Calculated properties

DFT-PBEsol run on Al5Ge (Cmmm, #65) finished: atomic volume = 16.5 Å³/atom
HISS run on Ru3Ir (P63/mmc, #194) finished: DOS within ~0.2 eV of E_F = 0.689 states/eV per atom
r²SCAN with HSE06 band edges run on half-Heusler HfCoSb, C_Sb finished: full width at half maximum of the emission band at 300 K for electron capture at charge 0 = 0.31 eV
DFT-r2SCAN run on V5Cr4Rh (P4/mmm) finished: V-3d N(E_F) per eV per V atom = 0.84, Cr-3d N(E_F) per eV per Cr atom = 0.43, Rh-4d N(E_F) per eV per Rh atom = 0.45
r²SCAN+U run on K2Ni3F8 (C2/m, #12), for T = 300 K finished: median mean free path Λ of thermal energy carriers = 23 nm, median v_g of heat-carrying phonons = 2.3 km/s, median τ of heat-carrying phonons = 8.1 ps
DFT-r2SCAN run on Ti4CuAu3 (Pmm2, #25) finished: density ρ = 10.82 g cm⁻³, E_hull (compound itself excluded from the hull) = 20 meV atom⁻¹, energy of cohesion = 4.49 eV atom⁻¹, Fermi-level density of states = 0.69 per eV per atom
DFT-r2SCAN run on LaCoRhGa2 (P21/m) finished: formation energy per atom = -0.58 eV atom⁻¹
DFT-r2SCAN run on Sr2Co2As2N (C2/m) finished: abs(C_Q) for Co = 51.7 MHz, max. NQR freq. (Co) = 10.3 MHz, V_zz(As) = 4.42 ×10²¹ V/m², η_Q(As) = 0.55, abs(C_Q) for As = 33.3 MHz, max. NQR freq. (As) = 17.5 MHz
DFT-HSE06 run on Ga3Rh5O12 (R3, #146) finished: calculated direct gap E_g^dir = 3.23 eV
r²SCAN+rVV10 run on AgTe3 (Im-3m) finished: electron occupation of the 4d subshell per silver atom = 9.9, barycentre of the filled part of the Ag 4d band referenced to the Fermi energy = -4.08 eV, electron occupation of the 5s subshell per tellurium atom = 1.9, barycentre of the filled part of the Te 5s band referenced to the Fermi energy = -11.53 eV, electron occupation of the 5p subshell per tellurium atom = 4.2, barycentre of the filled part of the Te 5p band referenced to the Fermi energy = -3.28 eV
r²SCAN+rVV10 run on Ta2O5 (100) on top of Si2N2O (100) finished: shortest nearest-neighbour distance across the interface = 1.67 Å
r²SCAN with HSE06 band edges run on Cu2BeSiS4 (I-42m, #121), Vac_Si (remark: further charges may be stable) finished: ZPL (h⁺ capture at q = -2) = 1.39 eV, reorganization energy for hole capture by the q = -2 defect = 0.14 eV, peak emission energy E_em for hole capture at charge -2 (if radiative) = 1.25 eV, full width at half maximum of the emission band at 300 K for hole capture at charge -2 = 0.20 eV
DFT-r2SCAN run on NbNi2Ir (P4/mmm, #123) finished: product of resistivity and electron mean free path along the least favourable axis = 28.1 ×10⁻¹⁶ Ω m²
r²SCAN + SOC run on CdSnGeAsP (P1, #1) (remark: The undoped crystal's own electrons and holes change the coefficient by 10 μV/K or more up to 10²⁰ per cm³ at 300 K, up to 10²⁰ at 600 K and up to 10²⁰ at 900 K, and the second set's often at heavier doping and lower temperature too. Those values, of which some even have their sign reversed, hang on the overlap, and on giving electrons and holes the same relaxation time. r2SCAN can close a real gap. HSE06 gives these bands a gap of 0.04 eV) finished: electrical conductivity per relaxation time σ/τ of the undoped material at 300 K = 6.8 ×10¹⁸ per Ω m s, electrical conductivity per relaxation time σ/τ of the undoped material at 600 K = 9.8 ×10¹⁸ per Ω m s, electrical conductivity per relaxation time σ/τ of the undoped material at 900 K = 14 ×10¹⁸ per Ω m s
r²SCAN + SOC run on ThAl4C4 (I4/m) (remark: The undoped crystal's own electrons and holes change the coefficient by 10 μV/K or more up to 10¹⁹ per cm³ at 300 K, up to 10²⁰ at 600 K and up to 10²⁰ at 900 K, and the second set's often at heavier doping and lower temperature too. Those values, of which some even have their sign reversed, hang on the gap, and on giving electrons and holes the same relaxation time. r2SCAN usually makes a gap too narrow. HSE06 gives these bands a gap of 0.35 eV) finished: Seebeck coefficient α at 300 K without doping = -152 uV/K, Seebeck coefficient α at 600 K without doping = -90 uV/K, Seebeck coefficient α at 900 K without doping = -57 uV/K
DFT-r2SCAN run on VMnGa (P63/mmc, #194) finished: volume-normalized absorption cross section of a small nanosphere in water (400–700 nm) = 13 μm²/μm³, volume-normalized absorption cross section of a small nanosphere in water (700–1350 nm) = 4.7 μm²/μm³
r²SCAN+rVV10 run on Cu2Au2Se7 (P-1, #2) finished: average electron effective mass = 0.60 mₑ
DFT-r2SCAN run on Ni2RhZnC (P4/mmm, #123) finished: N(E_F) = 0.71 per eV per atom
DFT-r2SCAN run on CaPt2Si2 (I4/mmm, #139) finished: Bader partial charge averaged over Ca sites = 1.45 e, Bader partial charge averaged over Pt sites = -1.94 e, Bader partial charge averaged over Si sites = 1.21 e
DFT-r2SCAN run on SiC (Imm2) finished: lattice parameter along the a axis = 3.068 Å, length of lattice vector b = 5.636 Å, c-axis lattice parameter = 5.220 Å, density ρ = 2.951 g cm⁻³, ⟨d_NN⟩ = 1.753 Å, minimum distance from Si to its nearest neighbors = 1.879 Å; vs lab value: SiC (phase not stated): density = 3.17 g/cm³ (293 K)
DFT-PBEsol run on ordered Hf0.75Zr0.25N (Pmmm, #47) finished: DOS within ~0.2 eV of E_F = 0.303 states/eV per atom, modulus of rigidity (Hill average) = 168.2 GPa, Hill-averaged Young's modulus = 420.6 GPa, ν (Hill average) = 0.250, longitudinal wave velocity of the polycrystalline aggregate = 6.401 km/s, speed of sound (shear waves, polycrystal) = 3.696 km/s
DFT-r2SCAN run on ScTiCu4Al2 (P4/mmm), neutral Cu vacancy, 32-atom cell finished: DOS within ~0.4 eV of E_F = 0.343 states/eV per atom
DFT-PBEsol run on BeHg3S2Se2 (Fmm2) finished: atomic volume = 23.5 Å³/atom
DFT-r2SCAN run on BaSeCl (C2/m, #12), in the unit cell of BaSCl finished: average electron effective mass = 1.11 mₑ
DFT-r2SCAN run on AgMg3S4 (Pm-3m, #221) finished: C11 = 153 GPa, C12 = 48.3 GPa, C44 = 46.8 GPa
r²SCAN+U run on BaSr2Mn2Si4O14 (C2), (100) surface, ending in half a plane of BaMn2 over 2 O finished: surface energy = 1.55 J/m²
MACE-MPA-0 (machine-learned potential) run on Mo4RhPt2Ni (Amm2, #38) finished: atomic volume = 14.7 Å³/atom
DFT-r2SCAN run on La2AuZn3Al4 (P-4m2) finished: electron occupation of the 5d subshell per lanthanum atom = 2.5, barycentre of the filled part of the La 5d band referenced to the Fermi energy = -2.05 eV, electron occupation of the 4f subshell per lanthanum atom = 0.1, barycentre of the filled part of the La 4f band referenced to the Fermi energy = -1.61 eV, electron occupation of the 5d subshell per gold atom = 9.6, barycentre of the filled part of the Au 5d band referenced to the Fermi energy = -5.30 eV
DFT-r2SCAN run on In2GaAlS6 (C2/c), (110) surface, 8.3 Å film finished: surface EA = 4.34 eV
r²SCAN shifted to the HSE06 gap run on HfZr2N4 (Cmcm, #63) finished: calculated E_onset − E_g = 0.80 eV, photon energy at which the direct absorption coefficient reaches 10 μm⁻¹ = 1.84 eV, α at 589 nm (direct transitions only) = 20 per μm, photovoltaic efficiency limit of a 0.5 μm film from direct optical transitions = 12.7 %
r²SCAN shifted to the HSE06 gap run on TlCd2PaO6 (R3, #146) finished: photon energy at which the direct absorption coefficient reaches 1 μm⁻¹ = 3.79 eV, calculated E_onset − E_g = 0.83 eV, photon energy at which the direct absorption coefficient reaches 10 μm⁻¹ = 4.23 eV, α at 589 nm (direct transitions only) = 0.00 per μm, photovoltaic efficiency limit of a 0.5 μm film from direct optical transitions = 0.8 %
DFT-r2SCAN run on GeMo2N4 (Aea2, #41) finished: energy change from FM to the most stable non-FM ordering = -176 meV per magnetic atom